the Cu-Sn compound CuSn4 in P3_121 was studied in HSE06, where its density of states within about 0.4 eV of the Fermi level equals 0.411 states/eV per atom. Within TM, Pt substituting for Al in Fe3Al in Fm-3m (1 in 8) is found to have a density of states within about 0.4 eV of the Fermi level of 0.898 states/eV per atom, a spin polarisation near the Fermi level of -37.37 %, a net spin moment of the cell of 50.74 μB and a largest spin moment on one atom of 2.375 μB. A neutral Cu vacancy in Sr2NiCuAs2 in P-6m2 (24-atom cell) was studied in HSE06 (remark: doubtful), where its density of states within about 0.4 eV of the Fermi level equals 0.380 states/eV per atom. Within optB88-vdW, a tellurium substitutional on phosphorus (8-fold site) in Zr3Pd4P4 (zirconium palladium phosphide) in Immm (1/12 substitution) is found to have a density of states within about 0.4 eV of the Fermi level of 0.408 states/eV per atom. Within r2SCAN, Ba3Fe2PbO9 (barium iron lead oxide) in P-3m1 is found to have a density of states within about 0.4 eV of the Fermi level of 0.115 states/eV per atom and a largest spin moment on one atom of 3.376 μB. Hg2BiSbAs2 in Pm (1 + 1 superlattice) was studied in r2SCAN, where its density of states within about 0.4 eV of the Fermi level equals 0.287 states/eV per atom. Within HSE06, the La-Sn compound La4Sn3 in R-3 (using the La4Zn3 cell parameters) is found to have a density of states within about 0.4 eV of the Fermi level of 0.515 states/eV per atom. Within r²SCAN+D3(BJ)-ATM, the Sc-Ga compound ScGa in P2_1/m is found to have a density of states within about 0.4 eV of the Fermi level of 0.694 states/eV per atom. A neutral tellurium vacancy defect (site 3 of 3) in NbW3S5Te3 in P3m1 (36-atom host supercell) was studied in HSE06, where its density of states within about 0.4 eV of the Fermi level equals 0.128 states/eV per atom. A neutral nickel vacancy defect (12-fold site) in V-Ni-In compound VNi5In in P4/mmm (28-atom host supercell) was studied in HISS, where its density of states within about 0.4 eV of the Fermi level equals 0.372 states/eV per atom. A neutral native antimony interstitial in MgLa2Ni3Sb4 (magnesium lanthanum nickel antimonide) in P-4m2 (30-atom host supercell) was studied in HSE06, where its density of states within about 0.4 eV of the Fermi level equals 0.314 states/eV per atom. the V-Ru-Ir compound V2Ru3Ir3 in P-6m2 was studied in PBEsol, where its density of states within about 0.4 eV of the Fermi level equals 1.046 states/eV per atom. Within WC, the Mn-Fe compound MnFe5 in P6/mmm is found to have a density of states within about 0.4 eV of the Fermi level of 1.466 states/eV per atom. Within BEEF-vdW, a platinum substitutional on vanadium in MgV2O4 (magnesium vanadium oxide) in I4_1/amd (1/8 substitution) is found to have a density of states within about 0.4 eV of the Fermi level of 0.505 states/eV per atom, a spin polarisation near the Fermi level of 1.94 %, a net spin moment of the cell of 2.47 μB and a largest spin moment on one atom of 1.816 μB. A gallium substitutional on aluminum in Hf-Rh-Cu-Al compound Hf3RhCu2Al3 in P31m (1/9 substitution) was studied in HSE06, where its density of states within about 0.4 eV of the Fermi level equals 0.475 states/eV per atom. Within LDA, ordered InAs0.75P0.25 in Pm-3m is found to have a density of states within about 0.4 eV of the Fermi level of 0.488 states/eV per atom and an energy of mixing from InP and InAs in the Fm-3m structure of 8.972 meV/atom.